Calculated properties

W13Mo3 (Amm2) by DFT-r2SCAN => volume of the conventional unit cell 507.5 Å³, number of atoms in the cell 32
CaBiF7 (P2_1/m) by DFT-r2SCAN => unit-cell volume 284.2 Å³, number of formula units Z 2
Al2Mo5 (R-3m) by r²SCAN+D3(BJ) => unit-cell volume (hexagonal axes) 319.4 Å³, number of atoms in the cell 21
Ca4Zn2In (R-3m) by DFT-r2SCAN => unit cell volume (hexagonal axes) 606.3 Å³, number of atoms in the cell 21
SmMnCoSi2 (I-4m2) by DFT-r2SCAN => volume of the unit cell (10 atoms) 160.1 Å³
Sc2As (P-62m) by MS-PBEl => cell volume V 183.0 Å³, number of formula units Z 3
lacunar spinel AlV4S8 (F-43m) by HSEsol => volume of the unit cell (52 atoms) 914.7 Å³
Zn5STe4 (I-4) by optPBE-vdW => conventional cell volume 555.5 Å³, number of atoms in the cell 20
WMoSe2Te2 (P3m1) by optB88-vdW => cell volume V 144.8 Å³, number of formula units Z 1, volume per atom 24.14 Å³
Cd2HgCu2S5 (R3m) by HISS => conventional cell volume (hexagonal axes, Z = 3) 653.4 Å³, volume per atom 21.78 Å³
TiGeSi2C2Sn2 (P3m1) by DFT-PBE => unit cell volume 151.3 Å³, number of atoms in the cell 8
Au2InGaSe2Te2 (C2) by PET-OMat-S (machine-learned potential) => conventional cell volume 478.9 Å³, number of formula units Z 2
Ta2ReB2 (P4/mbm) by DFT-r2SCAN => conventional cell volume 118.9 Å³, number of atoms in the cell 10
TiPt2Al5 (I4/mmm) by MACE-MPA-0 (machine-learned potential) => conventional cell volume 244.9 Å³, number of atoms in the cell 16
Ru2Rh3CoAl6 (Pmmm) by MACE-MPA-0 (machine-learned potential) => volume of the conventional unit cell 158.9 Å³, number of atoms in the cell 12
ScAgSe2 (P3m1) by DFT (LDA) => unit cell volume (4 atoms) 88.52 Å³
YSc4N5 (Immm) by PET-OMAD-S (machine-learned potential) => unit cell volume 235.8 Å³, number of atoms in the cell 20
ReTeCl (P-1) by r²SCAN+rVV10 => unit cell volume (18 atoms) 462.6 Å³, volume per atom 25.70 Å³
IrCo3Ni2 (Amm2) by HSE12s (remark: doubtful: the cell isn't fully relaxed) => unit-cell volume 158.7 Å³, number of atoms in the cell 12
Zr4N2TeSe (P-6m2) by DFT-r2SCAN => cell volume 135.0 Å³, number of formula units Z 1
WGe2 (P6222) by DFT-r2SCAN => unit cell volume (9 atoms) 135.6 Å³, volume per atom 15.07 Å³
TaTi2Mo3 (I4/mmm) by DFT-r2SCAN => unit cell volume (Z = 4) 384.8 Å³
Pd3PtSn8 (Pm-3m) by DFT-r2SCAN => volume of the conventional unit cell 274.1 Å³, number of formula units Z 1
InAl2N3 (Immm) by DFT (LDA) => volume of the unit cell (Z = 2) 116.2 Å³
Ti2NbPd (P4/mmm) by DFT-PBEsol => cell volume 63.78 Å³, number of formula units Z 1
cristobalite-type GeO2 (P4_12_12) by DFT-HSE06 (remark: doubtful: two programs disagree under PBEsol) => unit cell volume (12 atoms) 187.4 Å³
CuInSSe (I2_12_12_1) by DFT-PBEsol => unit cell volume (Z = 4) 357.6 Å³
HfZrSi2C4 (P3m1) by PET-OMAD-S (machine-learned potential) => unit cell volume (8 atoms) 104.9 Å³
diamond cubic Si by spline MEAM (force field) => conventional cell volume (8 atoms) 160.2 Å³
Y2ScGa6 (P6/mmm) by DFT-r2SCAN => unit cell volume 180.9 Å³, number of atoms in the cell 9, volume per atom 20.10 Å³
LuIr2Te4I3 (P-1) by r²SCAN+D4 => unit-cell volume (Z = 2) 686.0 Å³
Ir3Co4Pt (P4mm) by DFT-PBEsol => volume of the unit cell (Z = 1) 99.31 Å³, volume per atom 12.41 Å³